Simulation summary

Rb2WBr2F4 [I4/mmm, #139]
functional: r2SCAN+U+rVV10
mean electron effective mass: 29.00 m_e

CsLuSSe [R3m, #160]
functional: DFT (r2SCAN)
mean electron effective mass: 0.48 m_e

alpha-BBO
functional: DFT (r2SCAN)
mean electron effective mass: 0.61 m_e

K2CdP2O6 [C2/m]
functional: DFT (r2SCAN)
mean electron effective mass: 0.60 m_e

Sr3PbTe4 [P4/mmm, #123]
functional: DFT (LDA)
mean electron effective mass: 0.16 m_e

Cs3BaMn2Br9 [P-3m1]
functional: r2SCAN+U+rVV10
mean electron effective mass: 0.51 m_e

BaGa2I4 [C2/m, #12]
functional: r2SCAN+rVV10
mean electron effective mass: 0.49 m_e

Ba2CrNbS6 [C2/m]
functional: DFT (r2SCAN)
mean electron effective mass: 0.94 m_e

Ga2Al2P3Sb [Cm, #8]
functional: DFT (LDA)
remark: doubtful
mean electron effective mass: 0.17 m_e

YScS3 [C2/m, #12]
functional: rVV10
remark: doubtful
mean electron effective mass: 0.72 m_e

Cs2KAt3 [P-3m1, #164]
functional: r2SCAN+rVV10
mean electron effective mass: 0.30 m_e

half-Heusler GdNiSb
functional: DFT (r2SCAN)
mean electron effective mass: 0.69 m_e